Simulation summary

Cl migration by the interstitial mechanism in Cu2O [Pn-3m] (cuprite, charge -1) was studied in r2SCAN (remark: The lowest form's or the saddle's largest moves, in the smaller cell and then in HSE06, add up to over 0.8 Å, so HSE06's value is less sure), where its 3D migration barrier equals 0.12 eV.

Within HSE06, migration of the Mo interstitial in orthorhombic disilicon dinitride oxide [Cmc2_1] (+2 charge state, unpaired electrons: 4) is found to have a migration energy barrier along the [0 0 1] direction of 0.46 eV.

Within HSE06, N migration by the vacancy mechanism in ZnS [F-43m] (zinc-blende, on S's site, paired with a vacancy of S, charge +1) is found to have a 3D migration barrier of 2.86 eV and a max. E_TS over solute jumps of 2.86 eV.

Within r2SCAN, migration of the Zn interstitial in monoclinic zirconia [P2_1/c] (neutral) is found to have a barrier to migration along, but not necessarily only along, [0 1 0] of 2.67 eV and an upper limit of the migration energy for three-dimensional diffusion of 2.82 eV.

Within r2SCAN on a learned potential's paths, migration of the Al interstitial in ordered Ga0.5Al0.5P [P-4m2] (ion charge: 3, path: the easiest) is found to have an E_m of 1.26 eV.

O vacancy hopping in O8Pb2Ti3 [C2/m] (ion charge: -2, path: the easiest) was studied in r2SCAN+rVV10 on a learned potential's paths, where its E_m equals 0.79 eV.

O migration by the vacancy mechanism in SrTiO3 (tetragonal, charge +2) was studied in r2SCAN (remark: not checked against measurements), where its energy barrier of the shortest elementary jump (2.77 Å) equals 0.52 eV.

Within r2SCAN, migration of the He interstitial in β-silicon nitride (neutral) (remark: this method missed its lab check) is found to have a diffusion barrier along [0 0 1] of 0.00 eV.

Within r2SCAN, Ti migration by the interstitial mechanism in La2O3 [P-3m1] (hexagonal, charge +4) (remark: The lowest form's or the saddle's largest moves, in the smaller cell and then in HSE06, add up to over 0.8 Å, so HSE06's value is less sure) is found to have an energy barrier for migration within the (0 0 1) plane of 1.02 eV and an upper limit of the migration energy for three-dimensional diffusion of 2.41 eV.

Migration of the P interstitial in diamond-cubic germanium (+1 charge state) was studied in RPA+ on HSE06's orbitals (remark: The program warned of gap_may_close), where its 3D migration barrier equals 0.36 eV.

Within r2SCAN, migration of the Hf interstitial in corundum alumina (+2 charge state) (remark: this method missed its lab check) is found to have a diffusion barrier along [0 0 1] of 2.94 eV.

Migration of the Si interstitial in bixbyite yttrium oxide (+4 charge state) was studied in CCSD(T) embedded in RPA+ (remark: this method missed its lab check), where its 3D migration barrier equals 3.09 eV.

Within RPA+ on r2SCAN's orbitals, migration of the Cl interstitial in rock-salt magnesium oxide (-1 charge state) (remark: this method missed its lab check) is found to have a 3D migration barrier of 0.99 eV.

F vacancy hopping in orthorhombic yttrium fluoride (+1 charge state) was studied in RPA+ on HSE06's orbitals (remark: not checked against measurements), where its E_m (second-shortest jump, 2.56 Å) equals 0.19 eV.

Sn migration by the interstitial mechanism in AlAs [F-43m] (zinc-blende, charge +2) was studied in r2SCAN, where its 3D migration barrier equals 0.97 eV.

Migration of the In interstitial in polar orthorhombic hafnium oxide (+3 charge state) was studied in RPA+ on HSE06's orbitals (remark: r2SCAN's barrier changed by +0.53 eV from the smaller supercell to the larger, so it may not be converged in the cell's size; r2SCAN's value in the smaller cell, where this and the later corrections are taken, differs from the larger cell's by 0.53 eV; this method missed its lab check), where its diffusion barrier along [0 0 1] equals 2.26 eV.